DFT results

Crystal	Symmetry	System	Theory	Remark	Result	measured
Ta₂S₅	C2/c	-	r2SCAN+D3(BJ)-ATM	-	electron effective mass m* 0.28 m0	-
Pt₄CuIr	I422	-	PET-OMat-S (machine-learned potential)	-	atomic volume 15.6 Å3/atom	-
ZnCu₃Ba₂F₁₄	C2/c	-	DFT (r2SCAN)	-	mean Bader atomic volume of barium 22.7 Å³; mean Bader atomic volume of copper 7.4 Å³; mean Bader atomic volume of zinc 9.1 Å³; mean Bader atomic volume of fluorine 12.6 Å³	-
wurtzite LiCl	-	-	DFT (r2SCAN)	-	frequency of the strongest Raman-active phonon 312 cm-1; area fraction of the most intense Raman line in per cent 38; scattering efficiency of the most intense Raman band 2.7 ×10⁻⁹ per cm per sr; Raman scattering efficiency dS/dΩ summed over all modes 7.3 ×10⁻⁹ per cm per sr; average electronic permittivity εel 2.39	LiCl (Fm-3m): electronic permittivity 2.75 (optical)
C₉H₉CuNO₂S	P1̄	-	r2SCAN+rVV10	-	electron effective mass m* 28.00 m0	-
AlInZr₂C	P4/mmm	-	MS2	doubtful: it includes the strain energy of another functional's geometry	formation enthalpy -0.42 eV per atom	-
Ti₂S	Pnnm	-	DFT (r2SCAN)	-	second-highest principal plasma energy divided by the highest 0.75; solar absorptance of a flat surface 43 %; luminous transmittance in daylight (10 nm film) 22 %; quasi-static Q_LSPR (−ε1/ε2) at 633 nm 0.01; optical reflectivity at a wavelength of 633 nm 56 %; 633 nm reflectivity contrast between light polarizations 4 points	-
Al₅La₃O₁₂ garnet	-	-	DFT (r2SCAN)	-	average on-site force constant of La 251 N/m; average on-site force constant of Al 342 N/m; average on-site force constant of O 221 N/m	-
HgCdTeSe	Cc	-	r2SCAN+rVV10	-	modulus of rigidity 13 GPa; Young modulus 37 GPa	-
AlIr₂Sr₂Si	P4mm	-4.5% biaxial strain in the (001) plane, other dimensions held	hybrid DFT (HSE06)	-	min. optical phonon freq. at Γ (imag. as negative) 110.7 cm-1	-
In₃WTi₄	P4/mmm	neutral W antisite on the In site (13-fold site), 32-atom cell	rev-vdW-DF2	-	N(E) within ~0.4 eV of EF 0.781 states/eV per atom	-
Ga₂Fe₃	R3̄m	-	TM	-	N(E) within ~0.4 eV of EF 0.630 states/eV per atom; electron spin polarization in an energy window around EF -31.19 %; largest atomic spin magnetic moment 2.306 Bohr magnetons	-